Crystal & Symmetry & Method & Result \\
\hline
CuO & P-1 & r²SCAN+U & conventional cell volume 643.2 Å³; number of formula units Z 32; volume per atom 10.05 Å³ \\
MgSc2N & R-3m & HSE12s & volume of the conventional unit cell (hexagonal axes) 210.7 Å³; number of atoms in the cell 12 \\
Zr$_2$TiCu & P4/mmm & r²SCAN+D3(BJ)-ATM & cell volume 73.96 Å³; number of formula units Z 1 \\
Sr$_4$Ir$_4$Ga$_2$PbGe & I4mm & DFT (r2SCAN) & unit cell volume 584.1 Å³; number of atoms in the cell 24 \\
MgZn$_4$S$_2$Se$_3$ & R3m & PET-OMat-S (machine-learned potential) & unit cell volume (hexagonal axes) 685.0 Å³; number of atoms in the cell 30 \\
CsIO$_3$ & R3m & rVV10 & unit cell volume (hexagonal axes, Z = 3) 303.2 Å³ \\
HfN & P6$_3$/mmc & RPBE & unit cell volume 47.54 Å³; number of atoms in the cell 4 \\
HfVF$_6$ & Fm-3m & TPSS & conventional cell volume 539.0 Å³; number of atoms in the cell 32 \\